We ran DFT-r2SCAN on TaRh₆Sb in I4/mmm and found that its unit-cell volume (Z = 4) is 472.6 Å³.

We ran r2SCAN+SOC on ordered In₀.₂₅Ga₀.₇₅P₀.₂₅Sb₀.₇₅ in P3m1 and found that its unit-cell volume is 225.3 Å³, its number of atoms in the cell is 8 and its volume per atom is 28.16 Å³.

When Rb₂Cu₂TiS₄ in P4₂/mcm is calculated with HSEsol, the unit-cell volume (18 atoms) is 405.4 Å³.

When MgPH₂Br in Pmmn is calculated with DFT-r2SCAN, the unit-cell volume is 216.3 Å³ and the number of formula units Z is 2.